1. 1L PtSe2/ZrTe2 interface: r2SCAN+rVV10 rigid work of separation 0.256 J/m^2, height of the monolayer above the substrate surface 3.48 angstrom, work function Φ of the contact 5.04 eV, change in E_vac after adding the 2D layer -0.000353 eV
2. monolayer PbI2 on W(110): r2SCAN+rVV10 (remark: the sheet didn't stay whole) rigid work of separation 2.36 J/m^2, height of the monolayer above the substrate surface 2.40 angstrom, work function Φ of the contact 4.91 eV, change in E_vac after adding the 2D layer -0.268 eV
3. monolayer BiOBr on Pt(100): r2SCAN+rVV10 rigid work of separation 0.712 J/m^2, height of the monolayer above the substrate surface 2.603 angstrom, work function Φ of the contact 5.829 eV, change in E_vac after adding the 2D layer -1.183 eV
4. 1L SnO/Ca2N interface: r2SCAN+rVV10 (remark: the sheet didn't stay whole) rigid work of separation 1.548 J/m^2, height of the monolayer above the substrate surface 2.931 angstrom, work function Φ of the contact 3.572 eV, change in E_vac after adding the 2D layer 0.112 eV
5. 1L α-In2Se3 (tetrahedral In down)/Sn(100) interface: r2SCAN+rVV10 rigid work of separation 0.309 J/m^2, height of the monolayer above the substrate surface 3.43 angstrom, work function Φ of the contact 4.19 eV, change in E_vac after adding the 2D layer 1.41 eV
6. 1L MoSSe (S side down)/TaS2 interface: r2SCAN+rVV10 rigid work of separation 0.326 J/m^2, height of the monolayer above the substrate surface 3.20 angstrom, work function Φ of the contact 6.13 eV, change in E_vac after adding the 2D layer -0.923 eV
7. 1L WSe2/Sn(100) interface: r2SCAN+rVV10 rigid work of separation 0.388 J/m^2, height of the monolayer above the substrate surface 3.408 angstrom, work function Φ of the contact 4.238 eV, change in E_vac after adding the 2D layer 0.124 eV
8. 1L MoTe2/HfN(100) interface: r2SCAN+rVV10 rigid work of separation 1.56 J/m^2, height of the monolayer above the substrate surface 3.02 angstrom, work function Φ of the contact 2.30 eV, change in E_vac after adding the 2D layer 1.93 eV